We ran r2SCAN meta-GGA on Ba2Cu2NpS5 (C2/m, no. 12) and found that its unsigned quadrupole coupling constant (QCC) of Cu is 10.0 MHz and its highest zero-field quadrupole resonance frequency of the Cu nuclei is 5.03 MHz. We ran HSE06 hybrid DFT on Cs3Cu2O4 (Cmcm, no. 63) and found that its max. abs. magnetic moment per Cu atom (within atomic spheres) is 0.68 μB. When Ca4F10Mn (R-3m, no. 166) is calculated with r2SCAN+U, the spacing between the uppermost valence band and the next one of like spin is 0.04 eV. When a chromium substitutional on terbium (Cr_Tb) in BaS4Tb2 (Pnma, no. 62) (site 4c at 0.08 0.25 0.9, in the growth that favours it most) is calculated with r2SCAN+rVV10 with HSE06 band edges (remark: further charges may be stable), the E_f(q = 0, EF = E_VBM) is 0.76 eV and the E_f(q = -1, EF = E_VBM) is 3.12 eV. When a-(Al2O3)0.446(Y2O3)0.339(ZrO2)0.214 is calculated with r2SCAN+rVV10 (remark: a learned potential made the glass; this method failed its lab check; its conductivities tend to be low), the thermal conductivity at room temperature from Allen-Feldman theory is 1.01 W m⁻¹ K⁻¹ and the thermal diffusivity at room temperature is 0.426 mm²/s. We ran r2SCAN meta-GGA on Bi2CSc2Y2 (I4/mmm, no. 139) and found that its Fermi-level DOS projected onto Y 4d orbitals (per eV per Y atom) is 0.90, its Fermi-level DOS projected onto Sc 3d orbitals (per eV per Sc atom) is 0.70, its Fermi-level DOS projected onto C 2p orbitals (per eV per C atom) is 0.060, its Fermi-level DOS projected onto Bi 6s orbitals (per eV per Bi atom) is 0.008 and its Fermi-level DOS projected onto Bi 6p orbitals (per eV per Bi atom) is 0.073. We ran r2SCAN meta-GGA on N3TaZr (Ibca, no. 73) and found that its elastic shear modulus is 125 GPa and its modulus of elasticity is 321 GPa. When Ca5Y (P4/mmm) is calculated with r2SCAN meta-GGA, the heat of formation is 0.05 eV/atom.